Computed values

r²SCANh predicts that Ba(IO<sub>3</sub>)<sub>2</sub>·H<sub>2</sub>O in C2/c has a volume of the unit cell (48 atoms) of 715.7 Å³.